formula, symmetry, method, daylight transmittance of a 10 nm film of the metal from dynamical mean-field theory [%], band gap in the paramagnetic state (DMFT optics) [eV], DMFT optical spectral weight below 0.5 eV relative to band theory [%], α(5000 nm) from DMFT [per μm], 5000 nm optical reflectivity within DMFT [%], "solar-weighted absorptance of a smooth, flat surface from dynamical mean-field theory [%]"
Fe₂MnAl, I4/mmm, r²SCAN+DMFT at 600 K with a fixed double counting, 22, 0.0, 63, 28.7, 84, 36.2